Computed values

Mg5ZnO6 (space group P4/mmm), +3% biaxial strain in the (001) plane, other dimensions held
functional: GGA-PBEsol
total energy per atom referenced to zero strain: 17.82 meV per atom
mean in-plane stress (negative in compression): 9.666 GPa

Ga7InTe2Se6 (space group P3m1), +2.4% biaxial strain parallel to (0001)
functional: rev-vdW-DF2
total energy per atom referenced to zero strain: 7.994 meV per atom
mean in-plane stress (negative in compression): 1.925 GPa

TiSiO4 (space group Cmmm), applied [010]–[001] shear of +1.5%
functional: r2SCAN meta-GGA
total energy per atom referenced to zero strain: 0.817 meV per atom
shear stress τ: 1.918 GPa

Pb3BaS4 (space group Cmmm), -1.6% uniaxial deformation along [010]
functional: GGA-PBEsol
total energy per atom referenced to zero strain: 3.086 meV per atom
axial stress under uniaxial loading (tensile positive): -2.348 GPa

PbSnBa2O6 (space group C2/m), +1% uniaxial deformation along [100]
functional: MACE-MPA-0 (machine-learned potential)
total energy per atom referenced to zero strain: 0.760 meV per atom
axial stress under uniaxial loading (tensile positive): 1.569 GPa

Al2SbAs (space group P4/mmm), +2.4% uniaxial strain along [110], other dimensions held
functional: PET-OMat-S (machine-learned potential)
total energy per atom referenced to zero strain: 4.249 meV per atom
axial stress under uniaxial loading (tensile positive): 2.506 GPa

Sn3Ge8Pb (space group P3m1), -2.25% biaxial strain parallel to (11-20)
functional: r2SCAN meta-GGA
total energy per atom referenced to zero strain: 11.59 meV per atom
mean in-plane stress (negative in compression): -3.071 GPa

ThLi2Rb2O4 (space group C2/m), +1.5% biaxial strain parallel to (010)
functional: r2SCAN meta-GGA
total energy per atom referenced to zero strain: 2.821 meV per atom
mean in-plane stress (negative in compression): 1.803 GPa

wurtzite GaN (space group P63mc), +2.25% shear strain between [1-100] and [11-20]
functional: GGA-PBEsol
total energy per atom referenced to zero strain: 1.951 meV per atom
shear stress τ: 2.457 GPa

Sc4La (space group I4/mmm), +1.2% uniaxial deformation along [001]
functional: SevenNet-l3i5 (machine-learned potential)
total energy per atom referenced to zero strain: 0.549 meV per atom
axial stress under uniaxial loading (tensile positive): 0.562 GPa

Al4P3Sb (space group Amm2), -2.4% uniaxial deformation along [100]
functional: GFN1-xTB (tight binding)
total energy per atom referenced to zero strain: 4.038 meV per atom
axial stress under uniaxial loading (tensile positive): -2.492 GPa

Mg2CoSn (space group P63/mmc), +1% biaxial strain in the (0001) plane
functional: PET-OMat-S (machine-learned potential)
total energy per atom referenced to zero strain: 2.033 meV per atom
mean in-plane stress (negative in compression): 1.746 GPa